DFT-r2SCAN run on SrMg9Cu3 [C2/m] finished: unscreened plasma energy of the conduction electrons = 4.88 eV, smallest eigenvalue of the unscreened plasma frequency tensor = 4.47 eV, lowest plasmon frequency = 10.90 eV, localized surface plasmon resonance quality factor −ε_1/ε_2 at 633 nm = 1.4, solar-weighted absorptance of an optically thick sample = 20 %, T_vis of a 10 nm film = 28 %